Computed values

At the r2SCAN+rVV10 level, the barium cadmium uranium sulfide Ba2CdUS6 in No. 12 shows a m_e* (DOS) of 36 m_e, a N_c at 300 K of 5.4e+21 cm^-3, an energy distance from the lowest conduction band to the next of 0.26 eV, a m_h of 1.4 m_e, a valence band DOS mass of 2.4 m_e and a N_V (300 K) of 9.4e+19 cm^-3.
At the r2SCAN+U level, LiNi2P3O10 in No. 11 shows a m_e* (DOS) of 34 m_e, a N_c at 300 K of 4.9e+21 cm^-3, a separation between the lowest conduction band and the next one of the same spin of 0.01 eV, a m_h of 4.3 m_e, a valence band DOS mass of 4.4 m_e and a N_V (300 K) of 2.3e+20 cm^-3.
According to r2SCAN+rVV10, the magnesium telluride MgTe in No. 225 has a m_e* (DOS) of 0.53 m_e, a N_c at 300 K of 9.6e+18 cm^-3, an energy distance from the lowest conduction band to the next of 2.46 eV, a m_h of 0.58 m_e, a valence band DOS mass of 4.1 m_e and a N_V (300 K) of 2.1e+20 cm^-3.
At the DFT (r2SCAN) level, La3NpO7 in P-1 shows a m_e* (DOS) of 8.4 m_e, a N_c at 300 K of 6.1e+20 cm^-3, a separation between the lowest conduction band and the next one of the same spin of 0.10 eV, an energy distance to the bottom of the conduction band of opposite spin of 0.48 eV, a m_h of 13 m_e and a valence band DOS mass of 4.9 m_e.
At the DFT (r2SCAN) level, MgZnSi2P4 in No. 82 shows a m_e* (DOS) of 0.36 m_e, a N_c at 300 K of 5.4e+18 cm^-3, an energy distance from the lowest conduction band to the next of 0.70 eV, a m_h of 0.54 m_e, a valence band DOS mass of 0.56 m_e and a N_V (300 K) of 1.1e+19 cm^-3.
At the DFT (r2SCAN) level, the cerium thorium titanium nitride CeThTiN4 in No. 63 shows a m_e* (DOS) of 2.1 m_e, a N_c at 300 K of 7.5e+19 cm^-3, an energy distance from the lowest conduction band to the next of 0.00 eV, a m_h of 0.38 m_e, a valence band DOS mass of 0.95 m_e and a N_V (300 K) of 2.3e+19 cm^-3.
At the DFT (r2SCAN) level, Zn2SnSiN4 in No. 82 shows a m_e* (DOS) of 0.21 m_e, a N_c at 300 K of 2.5e+18 cm^-3, an energy distance from the lowest conduction band to the next of 1.98 eV, a m_h of 1.4 m_e, a valence band DOS mass of 3.7 m_e and a N_V (300 K) of 1.8e+20 cm^-3.
According to r2SCAN+rVV10, LiBiSnTe3 in P3m1 has a m_e* (DOS) of 0.25 m_e, a N_c at 300 K of 3.1e+18 cm^-3, an energy distance from the lowest conduction band to the next of 0.18 eV, a m_h of 0.34 m_e, a valence band DOS mass of 0.38 m_e and a N_V (300 K) of 6e+18 cm^-3.
At the r2SCAN+U level, ilmenite-type MgMnO3 shows a m_e* (DOS) of 7.8 m_e, a N_c at 300 K of 5.5e+20 cm^-3, a separation between the lowest conduction band and the next one of the same spin of 0.07 eV, an energy distance to the bottom of the conduction band of opposite spin of 0.66 eV, a m_h of 3.6 m_e and a valence band DOS mass of 7.4 m_e.
At the DFT (r2SCAN) level, Zr2Pd2InBi intermetallic in No. 122 shows a m_e* (DOS) of 1.3 m_e, a N_c at 300 K of 3.8e+19 cm^-3, an energy distance from the lowest conduction band to the next of 0.00 eV, a m_h of 0.92 m_e, a valence band DOS mass of 2.6 m_e and a N_V (300 K) of 1.1e+20 cm^-3.
At the r2SCAN+U level, the iron vanadium oxide FeV3O8 in No. 8 shows a m_e* (DOS) of 24 m_e, a N_c at 300 K of 2.9e+21 cm^-3, a separation between the lowest conduction band and the next one of the same spin of 0.12 eV, a m_h of 11 m_e, a valence band DOS mass of 11 m_e and a N_V (300 K) of 8.9e+20 cm^-3.
According to r2SCAN+U, the lithium calcium nickel fluoride Li2CaNiF6 in No. 146 has a m_e* (DOS) of 34 m_e, a N_c at 300 K of 5e+21 cm^-3, a separation between the lowest conduction band and the next one of the same spin of 0.00 eV, an energy distance to the bottom of the conduction band of opposite spin of 1.03 eV, a m_h of 29 m_e and a valence band DOS mass of 29 m_e.
At the r2SCAN+U level, the sodium actinium cobalt oxide NaAcCoO4 in No. 11 shows a m_e* (DOS) of 15 m_e, a N_c at 300 K of 1.4e+21 cm^-3, a separation between the lowest conduction band and the next one of the same spin of 0.00 eV, a m_h of 24 m_e, a valence band DOS mass of 17 m_e and a N_V (300 K) of 1.7e+21 cm^-3.
At the r2SCAN+U level, the potassium iron oxide K17Fe5O16 in No. 8 shows a m_e* (DOS) of 0.39 m_e, a N_c at 300 K of 6.1e+18 cm^-3, a separation between the lowest conduction band and the next one of the same spin of 0.28 eV, an energy distance to the bottom of the conduction band of opposite spin of 0.04 eV, a m_h of 22 m_e and a valence band DOS mass of 10 m_e.
At the r2SCAN+rVV10 level, C22H36N6NiO2S4 in P-1 shows a m_e* (DOS) of 8.6 m_e, a N_c at 300 K of 6.3e+20 cm^-3, an energy distance from the lowest conduction band to the next of 0.16 eV, a m_h of 5.1 m_e, a valence band DOS mass of 6.7 m_e and a N_V (300 K) of 4.4e+20 cm^-3.
According to r2SCAN+rVV10, K2TaCl4F2 in No. 12 has a m_e* (DOS) of 8.7 m_e, a N_c at 300 K of 6.4e+20 cm^-3, a separation between the lowest conduction band and the next one of the same spin of 0.00 eV, a m_h of 44 m_e, a valence band DOS mass of 21 m_e and a N_V (300 K) of 2.4e+21 cm^-3.